DFT results

At the DFT-r2SCAN level, Cs4NCl (P-43m) shows a conventional cell volume of 385.5 Å³, a number of formula units Z of 1 and a volume per atom of 64.24 Å³.
According to DFT-r2SCAN, MgSc2O4 (Imma) has a cell volume of 329.6 Å³ and a number of atoms in the cell of 28.
At the DFT-r2SCAN level, ScMoSi62 (R3m) shows a unit cell volume (hexagonal axes) of 3848 Å³ and a number of formula units Z of 3.
According to PW91, pyrite-type NiAs2 (Pa-3) has a cell volume V (12 atoms) of 195.6 Å³.
According to rev-vdW-DF2, ordered PbS0.5Se0.5 (R-3m) has a volume of the unit cell (hexagonal axes) of 334.6 Å³ and a number of atoms in the cell of 12.
At the r2SCAN+U level, K8Ba7Cu8O15 (Pm) shows a unit-cell volume of 746.3 Å³, a number of formula units Z of 1 and a volume per atom of 19.64 Å³.
At the DFT-r2SCAN level, CaMg2Al6O12 (P-6) shows a volume of the conventional unit cell of 185.6 Å³ and a number of atoms in the cell of 21.
At the DFT-r2SCAN level, LiLuS2 (R-3m) shows a unit cell volume (hexagonal axes) of 232.8 Å³, a number of formula units Z of 3 and a volume per atom of 19.40 Å³.
At the DFT-PBEsol level, BeHgGe2P4 (I-4) shows a cell volume V (16 atoms) of 312.9 Å³.
At the r2SCAN+rVV10 level, KGe5As5P2 (Pmc21) shows a unit-cell volume (Z = 2) of 724.6 Å³ and a volume per atom of 27.87 Å³.
At the r2SCAN+rVV10 level, Tl3MgCl5 (I4/mcm) shows a volume of the conventional unit cell of 997.9 Å³ and a number of atoms in the cell of 36.
At the DFT-PBEsol level, LiSc2OsO6 (P2_1/c) shows a volume of the unit cell (Z = 2) of 208.2 Å³.
At the HSE06+D3 level, rutile IrO2 shows a cell volume (6 atoms) of 62.40 Å³.
At the DFT-r2SCAN level, Li3SrCuN2 (Imma) shows a cell volume V of 383.9 Å³ and a number of formula units Z of 4.
According to DFT-r2SCAN, YBO3 (C222_1) has a unit-cell volume (Z = 4) of 193.2 Å³ and a volume per atom of 9.660 Å³.
According to EAM (force field), FeCu2Pt (P4/mmm) has a cell volume of 47.64 Å³ and a number of formula units Z of 1.
At the r2SCAN+U level, LiMnTiO4 (Imma) shows a unit-cell volume (28 atoms) of 297.1 Å³ and a volume per atom of 10.61 Å³.
According to DFT-r2SCAN, Os3AlSi2 (P4/mmm) has a conventional cell volume (6 atoms) of 77.28 Å³.
At the r2SCAN+U level, Sc4V2O9 (P-3c1) shows a unit cell volume of 335.7 Å³ and a number of formula units Z of 2.
At the DFT-PBEsol level, TaPO5 (P4/nmm) shows a conventional cell volume (14 atoms) of 166.6 Å³.
According to LAK, RhAgCu4 (F-43m) has a conventional cell volume of 330.2 Å³, a number of atoms in the cell of 24 and a volume per atom of 13.76 Å³.
According to DFT-PBEsol, Sr2CrO2Cl2 (I4/mmm) (remark: not the ground state) has a conventional cell volume (14 atoms) of 246.7 Å³.
At the WC level, CaAgCu4 (F-43m) shows a unit cell volume (Z = 4) of 354.4 Å³ and a volume per atom of 14.77 Å³.
At the DFT-PBEsol level, Ga3AlAs4 (Cm) shows a unit cell volume of 736.0 Å³ and a number of formula units Z of 4.
According to DFT-r2SCAN, Y2Ru2Al (Immm) has a conventional cell volume of 200.5 Å³ and a number of formula units Z of 2.
According to DFT-r2SCAN, Sr4Si3GeF4 (Pm) has a cell volume V of 243.5 Å³ and a number of atoms in the cell of 12.
At the DFT-r2SCAN level, RbK2AlO3 (C2/m) shows a unit cell volume of 500.9 Å³ and a number of formula units Z of 4.
According to PET-OMat-S (machine-learned potential), CsCl-type ScCd has a unit cell volume of 44.56 Å³ and a number of atoms in the cell of 2.
At the PET-OMAD-S (machine-learned potential) level, YInS2 (R-3m) shows a unit cell volume (hexagonal axes, Z = 3) of 294.8 Å³.
At the PW91+U level, Mn3NCl3 (Pm-3m) shows a cell volume (7 atoms) of 128.0 Å³.
At the DFT-r2SCAN level, RbAu (Fm-3m) shows a cell volume V of 336.8 Å³ and a number of atoms in the cell of 8.
At the DFT (LDA) level, MgHfGa2 (P4/mmm) shows a unit cell volume of 67.03 Å³ and a number of atoms in the cell of 4.